Calculated properties

compound & symmetry & theory & remark & result \\
\hline
lanthanum iridium fluoride (LaIrF$_7$) & P2$_1$/c, #14 & r2SCAN shifted to the HSE06 gap & - & calculated E$_{onset}$ − E$_g$ 0.01 eV; energy at which direct absorption first reaches 10 per micrometre 2.28 eV; α at 589 nm (direct transitions only) 0.00 per μm; theoretical maximum power conversion efficiency of a 0.5 μm thick solar cell from direct absorption 7.9 % \\
lanthanum scandium titanium oxide (La$_2$ScTiO$_6$) & P2$_1$/c, #14 & r2SCAN+U shifted to the HSE06 gap & - & calculated E$_{onset}$ − E$_g$ 0.24 eV; energy at which direct absorption first reaches 10 per micrometre 3.35 eV; α at 589 nm (direct transitions only) 0.00 per μm; theoretical maximum power conversion efficiency of a 0.5 μm thick solar cell from direct absorption 12.6 % \\
lithium cerium copper phosphide (LiCeCuP$_2$) & P3m1, #156 & r2SCAN shifted to the HSE06 gap & - & calculated E$_{onset}$ − E$_g$ 0.33 eV; energy at which direct absorption first reaches 10 per micrometre 1.65 eV; α at 589 nm (direct transitions only) 39 per μm; theoretical maximum power conversion efficiency of a 0.5 μm thick solar cell from direct absorption 23.4 % \\
LaSe2F & C2/m & r2SCAN shifted to the HSE06 gap & - & calculated E$_{onset}$ − E$_g$ 0.87 eV; energy at which direct absorption first reaches 10 per micrometre 2.91 eV; α at 589 nm (direct transitions only) 1.5 per μm; theoretical maximum power conversion efficiency of a 0.5 μm thick solar cell from direct absorption 12.1 % \\
barium cobalt tin oxide (BaCo$_2$Sn$_4$O$_{11}$) & C2/c, #15 & r2SCAN+U shifted to the HSE06 gap & - & calculated E$_{onset}$ − E$_g$ 1.25 eV; energy at which direct absorption first reaches 10 per micrometre 4.71 eV; α at 589 nm (direct transitions only) 0.00 per μm; theoretical maximum power conversion efficiency of a 0.5 μm thick solar cell from direct absorption 1.2 % \\
gallium tin telluride (Ga$_4$SnTe$_7$) & Pc, #7 & r2SCAN+rVV10 shifted to the HSE06 gap & - & calculated E$_{onset}$ − E$_g$ 0.19 eV; energy at which direct absorption first reaches 10 per micrometre 2.47 eV; α at 589 nm (direct transitions only) 2.6 per μm; theoretical maximum power conversion efficiency of a 0.5 μm thick solar cell from direct absorption 22.0 % \\
SrBiS$_2$F & P4/nmm, #129 & r2SCAN+rVV10 shifted to the HSE06 gap & - & calculated E$_{onset}$ − E$_g$ 0.00 eV; energy at which direct absorption first reaches 10 per micrometre 1.79 eV; theoretical maximum power conversion efficiency of a 0.5 μm thick solar cell from direct absorption 33.1 % \\
potassium yttrium neptunium sulfide (K$_3$YNp$_2$S$_6$) & C2/m, #12 & r2SCAN+rVV10 shifted to the HSE06 gap & - & calculated E$_{onset}$ − E$_g$ 0.21 eV; energy at which direct absorption first reaches 10 per micrometre 2.06 eV; α at 589 nm (direct transitions only) 11 per μm; theoretical maximum power conversion efficiency of a 0.5 μm thick solar cell from direct absorption 23.3 % \\
CuBrCl & Cmc2$_1$, #36 & r2SCAN+rVV10 shifted to the HSE06 gap & - & calculated E$_{onset}$ − E$_g$ 0.05 eV; energy at which direct absorption first reaches 10 per micrometre 2.55 eV; α at 589 nm (direct transitions only) 0.00 per μm; theoretical maximum power conversion efficiency of a 0.5 μm thick solar cell from direct absorption 13.2 % \\
AgV3O8 & C2/m & r2SCAN shifted to the HSE06 gap & - & calculated E$_{onset}$ − E$_g$ 0.22 eV; energy at which direct absorption first reaches 10 per micrometre 1.83 eV; theoretical maximum power conversion efficiency of a 0.5 μm thick solar cell from direct absorption 27.6 % \\
Cs₂WBr₄Cl₂ & C2/m, monoclinic & r2SCAN+U+rVV10 shifted to the HSE06 gap & - & calculated E$_{onset}$ − E$_g$ 0.32 eV; energy at which direct absorption first reaches 10 per micrometre 3.27 eV; α at 589 nm (direct transitions only) 0.25 per μm; theoretical maximum power conversion efficiency of a 0.5 μm thick solar cell from direct absorption 17.8 % \\
Mg$_2$Ga$_2$Se$_2$S$_3$ & P$\bar{3}$m1, #164 & r2SCAN+rVV10 shifted to the HSE06 gap & - & calculated E$_{onset}$ − E$_g$ 0.43 eV; energy at which direct absorption first reaches 10 per micrometre 3.70 eV; α at 589 nm (direct transitions only) 0.00 per μm; theoretical maximum power conversion efficiency of a 0.5 μm thick solar cell from direct absorption 7.0 % \\
Hg2SiS4 & I-42m & r2SCAN+rVV10 shifted to the HSE06 gap & - & calculated E$_{onset}$ − E$_g$ 0.19 eV; energy at which direct absorption first reaches 10 per micrometre 3.16 eV; α at 589 nm (direct transitions only) 0.00 per μm; theoretical maximum power conversion efficiency of a 0.5 μm thick solar cell from direct absorption 12.4 % \\
potassium nickel oxide (K$_4$NiO$_4$) & P4$_2$/nmc, #137 & r2SCAN+U shifted to the HSE06 gap & - & calculated E$_{onset}$ − E$_g$ 0.27 eV; energy at which direct absorption first reaches 10 per micrometre 2.21 eV; α at 589 nm (direct transitions only) 0.18 per μm; theoretical maximum power conversion efficiency of a 0.5 μm thick solar cell from direct absorption 13.4 % \\
RbMgBi & P4/nmm & r2SCAN shifted to the HSE06 gap + spin-orbit coupling & - & calculated E$_{onset}$ − E$_g$ 0.26 eV; energy at which direct absorption first reaches 10 per micrometre 1.87 eV; α at 589 nm (direct transitions only) 16 per μm; theoretical maximum power conversion efficiency of a 0.5 μm thick solar cell from direct absorption 8.0 % \\
PbTcO$_4$I & C2/m, #12 & r2SCAN+rVV10 shifted to the HSE06 gap & - & calculated E$_{onset}$ − E$_g$ 0.17 eV; energy at which direct absorption first reaches 10 per micrometre 2.74 eV; α at 589 nm (direct transitions only) 2.3 per μm; theoretical maximum power conversion efficiency of a 0.5 μm thick solar cell from direct absorption 19.7 % \\
cesium bismuth zinc selenide (Cs$_2$Bi$_2$ZnSe$_5$) & Pnma, #62 & r2SCAN shifted to the HSE06 gap + spin-orbit coupling & - & calculated E$_{onset}$ − E$_g$ 0.08 eV; energy at which direct absorption first reaches 10 per micrometre 2.01 eV; α at 589 nm (direct transitions only) 13 per μm; theoretical maximum power conversion efficiency of a 0.5 μm thick solar cell from direct absorption 29.3 % \\
silver cobalt fluoride (AgCoF$_4$) & Cmmm, #65 & r2SCAN+U shifted to the HSE06 gap & - & calculated E$_{onset}$ − E$_g$ 0.11 eV; energy at which direct absorption first reaches 10 per micrometre 2.32 eV; α at 589 nm (direct transitions only) 0.00 per μm; theoretical maximum power conversion efficiency of a 0.5 μm thick solar cell from direct absorption 16.7 % \\
indium aluminum telluride (InAlTe$_3$) & P2$_1$/c, #14 & r2SCAN+rVV10 shifted to the HSE06 gap & - & calculated E$_{onset}$ − E$_g$ 0.49 eV; energy at which direct absorption first reaches 10 per micrometre 2.14 eV; α at 589 nm (direct transitions only) 8.7 per μm; theoretical maximum power conversion efficiency of a 0.5 μm thick solar cell from direct absorption 20.3 % \\
NaEuTiNbO$_6$F & Imma, #74 & r2SCAN shifted to the HSE06 gap & - & calculated E$_{onset}$ − E$_g$ 0.22 eV; energy at which direct absorption first reaches 10 per micrometre 3.83 eV; α at 589 nm (direct transitions only) 0.00 per μm; theoretical maximum power conversion efficiency of a 0.5 μm thick solar cell from direct absorption 11.5 % \\
Tl3La2TmS6 & C2/m & r2SCAN+rVV10 shifted to the HSE06 gap & 4f levels left out & calculated E$_{onset}$ − E$_g$ 0.97 eV; energy at which direct absorption first reaches 10 per micrometre 3.79 eV; α at 589 nm (direct transitions only) 0.00 per μm; theoretical maximum power conversion efficiency of a 0.5 μm thick solar cell from direct absorption 2.3 % \\
thallium tantalum selenide (Tl$_4$Ta$_2$Se$_{11}$) & P$\bar{1}$, #2 & r2SCAN+rVV10 shifted to the HSE06 gap & - & calculated E$_{onset}$ − E$_g$ 0.09 eV; energy at which direct absorption first reaches 10 per micrometre 2.09 eV; α at 589 nm (direct transitions only) 11 per μm; theoretical maximum power conversion efficiency of a 0.5 μm thick solar cell from direct absorption 26.8 % \\
Ce₄AuN₄Br₃ & Amm2, orthorhombic & r2SCAN shifted to the HSE06 gap & - & calculated E$_{onset}$ − E$_g$ 0.00 eV; energy at which direct absorption first reaches 10 per micrometre 2.20 eV; α at 589 nm (direct transitions only) 0.00 per μm; theoretical maximum power conversion efficiency of a 0.5 μm thick solar cell from direct absorption 20.4 % \\
Nb$_2$Ir$_2$InBi intermetallic & I$\bar{4}$2d, #122 & r2SCAN shifted to the HSE06 gap + spin-orbit coupling & - & calculated E$_{onset}$ − E$_g$ 0.44 eV; energy at which direct absorption first reaches 10 per micrometre 1.88 eV; α at 589 nm (direct transitions only) 28 per μm; theoretical maximum power conversion efficiency of a 0.5 μm thick solar cell from direct absorption 22.2 % \\
thallium actinium neptunium sulfide (Tl$_2$Ac$_2$NpS$_6$) & C2/m, #12 & r2SCAN+rVV10 shifted to the HSE06 gap & - & calculated E$_{onset}$ − E$_g$ 0.27 eV; energy at which direct absorption first reaches 10 per micrometre 3.47 eV; α at 589 nm (direct transitions only) 0.00 per μm; theoretical maximum power conversion efficiency of a 0.5 μm thick solar cell from direct absorption 9.3 % \\
plutonium niobium oxide (PuNbO$_4$) & C2/c, #15 & r2SCAN shifted to the HSE06 gap & - & calculated E$_{onset}$ − E$_g$ 0.07 eV; energy at which direct absorption first reaches 10 per micrometre 3.02 eV; α at 589 nm (direct transitions only) 0.00 per μm; theoretical maximum power conversion efficiency of a 0.5 μm thick solar cell from direct absorption 8.5 % \\
Ba3Ir(CN)3 & P63/m & r2SCAN shifted to the HSE06 gap & - & calculated E$_{onset}$ − E$_g$ 1.00 eV; energy at which direct absorption first reaches 10 per micrometre 2.42 eV; α at 589 nm (direct transitions only) 0.80 per μm; theoretical maximum power conversion efficiency of a 0.5 μm thick solar cell from direct absorption 9.6 % \\
silver chromium bromide (Ag$_5$CrBr$_8$) & Cmmm, #65 & r2SCAN+U+rVV10 shifted to the HSE06 gap & - & calculated E$_{onset}$ − E$_g$ 0.27 eV; energy at which direct absorption first reaches 10 per micrometre 2.63 eV; α at 589 nm (direct transitions only) 1.5 per μm; theoretical maximum power conversion efficiency of a 0.5 μm thick solar cell from direct absorption 18.8 % \\
barium indium selenide (Ba$_2$In$_2$Se$_5$) & Pbca, #61 & r2SCAN+rVV10 shifted to the HSE06 gap & - & calculated E$_{onset}$ − E$_g$ 0.14 eV; energy at which direct absorption first reaches 10 per micrometre 3.25 eV; α at 589 nm (direct transitions only) 0.00 per μm; theoretical maximum power conversion efficiency of a 0.5 μm thick solar cell from direct absorption 12.5 % \\
Zn$_2$TeSe & I$\bar{4}$2d, #122 & r2SCAN+rVV10 shifted to the HSE06 gap & - & calculated E$_{onset}$ − E$_g$ 0.07 eV; energy at which direct absorption first reaches 10 per micrometre 3.48 eV; α at 589 nm (direct transitions only) 0.00 per μm; theoretical maximum power conversion efficiency of a 0.5 μm thick solar cell from direct absorption 14.7 % \\
potassium manganese hafnium telluride (K$_2$MnHf$_2$Te$_6$) & C2/m, #12 & r2SCAN+rVV10 shifted to the HSE06 gap & - & calculated E$_{onset}$ − E$_g$ 0.29 eV; energy at which direct absorption first reaches 10 per micrometre 1.68 eV; α at 589 nm (direct transitions only) 20 per μm; theoretical maximum power conversion efficiency of a 0.5 μm thick solar cell from direct absorption 26.4 % \\
WMoTe3Se & P-6m2 & r2SCAN shifted to the HSE06 gap + spin-orbit coupling & - & calculated E$_{onset}$ − E$_g$ 0.76 eV; energy at which direct absorption first reaches 10 per micrometre 1.67 eV; α at 589 nm (direct transitions only) 30 per μm; theoretical maximum power conversion efficiency of a 0.5 μm thick solar cell from direct absorption 6.1 % \\